DFT results

Hf₂ScN₂ (Immm, no. 71)
functional: r2SCAN
volume of the conventional unit cell (10 atoms): 140.4 Å³
volume per atom: 14.04 Å³

SnZn₂K₄Ge (Amm2, no. 38)
functional: r2SCAN
volume of the conventional unit cell: 532.6 Å³
number of formula units Z: 2

CaAl2O4 (P21/c)
functional: HSE06
volume of the conventional unit cell: 705.0 Å³
number of formula units Z: 8

ZnGaAlGeP4 (I-4)
functional: r2SCAN+rVV10
volume of the conventional unit cell (Z = 2): 319.7 Å³

ZnMg₃Ba₂Ge₄ (P4̄m2, no. 115)
functional: r2SCAN
volume of the conventional unit cell: 238.9 Å³
number of formula units Z: 1

Ga₄PNSb₂ (Amm2, no. 38)
functional: r2SCAN
volume of the conventional unit cell (Z = 2): 346.2 Å³

CdMg₄S₅ (Cmc2₁, no. 36)
functional: r2SCAN
volume of the conventional unit cell: 927.6 Å³
number of formula units Z: 4
volume per atom: 23.19 Å³

GaYBa₂Te₅ (Cmc2₁, no. 36)
functional: BLYP
volume of the conventional unit cell (Z = 4): 1423 Å³